{"compound": "fcc Pb (100)/cubic LaMg (100)", "method": "r²SCAN+rVV10", "work of separation (WoS) [J/m²]": 1.80, "shortest interfacial contact distance [Å]": 3.31, "contact potential difference [eV]": 1.42}
{"compound": "Li2LaCeS4", "space_group": "P2/m", "method": "r2SCAN", "La 5d orbital occupancy per atom": 1.8, "La 4f orbital occupancy per atom": 0.2, "lanthanum 4f band centre (filled states only, valence band top at zero) [eV]": -2.63, "Ce 5d orbital occupancy per atom": 1.7, "Ce 4f orbital occupancy per atom": 1.2, "cerium 4f band centre (filled states only, valence band top at zero) [eV]": -0.34}
{"compound": "rhombohedral PtVS₂", "space_group": "#166", "method": "r2SCAN", "atomic volume [Å³ per atom]": 15.7}
{"compound": "rhombohedral BaPt₂Cd", "space_group": "#166", "method": "PBEsol", "lowest Γ-point phonon frequency excluding acoustic modes (imaginary reported as negative) [cm-1]": 45.74}
{"compound": "γ-Ca2SiO4", "space_group": "Pnma", "method": "r²SCAN + SOC", "spin splitting ΔEVB [meV]": 0.00, "valence-band spin-splitting strength αv [eV Å]": 0.00, "conduction band spin-splitting energy [meV]": 0.00, "coefficient α of the linear-in-k spin splitting in the conduction band [eV Å]": 0.00}
{"compound": "triclinic YNbON₂", "space_group": "#1", "method": "r²SCAN shifted to the HSE06 gap", "long-wavelength index of refraction": 2.80, "high-frequency dielectric constant": 7.83, "real part of the complex refractive index at 589 nm": 3.04, "birefringence Δn at long wavelengths": 0.265, "birefringence (λ = 589 nm)": 0.350, "direct absorption edge (α = 1 μm⁻¹) [eV]": 2.79}
{"compound": "rhombohedral Mn₃PtS₈", "space_group": "#166", "system": "T = 600 K", "method": "r²SCAN+rVV10", "median heat-carrier speed in the least thermally conductive direction [km/s]": 1.6}
{"compound": "trigonal BaGeTeO₆", "space_group": "#149", "system": "Cr atom occupying a Te lattice site", "method": "r²SCAN with HSE06 band edges", "emission linewidth at 300 K for electron capture by the 0 charge state [eV]": 0.62}
{"compound": "tetragonal osmium digermanide", "space_group": "#123", "method": "PBEsol", "modulus of rigidity [GPa]": 69, "modulus of elasticity [GPa]": 181}
{"compound": "CaTiIr2Ga", "space_group": "I-4m2", "method": "r2SCAN", "maximum ρλ over the transport axes [×10⁻¹⁶ Ω m²]": 18.8}
{"compound": "monoclinic MoPAs", "space_group": "#12", "method": "HSE06", "formation energy [eV per atom]": -0.46}
{"compound": "rhombohedral La₃Ni₆Rh₂Pt", "space_group": "#166", "method": "r2SCAN", "average Bader volume of La [Å³]": 19.5, "average Bader volume of Ni [Å³]": 13.8, "average Bader volume of Rh [Å³]": 16.8, "average Bader volume of Pt [Å³]": 21.1}